Computed values

Compound & Space group & Functional & Result \\
\hline
DyGa₃ & R3̄m & r²SCAN & average QTAIM atomic volume of Dy 16.8 Å^3; average QTAIM atomic volume of Ga 19.6 Å^3 \\
CaCoPt2Si2 & Cmmm & r²SCAN & average QTAIM atomic volume of Ca 12.7 Å^3; average QTAIM atomic volume of Co 13.1 Å^3; average QTAIM atomic volume of Pt 22.1 Å^3; average QTAIM atomic volume of Si 11.6 Å^3 \\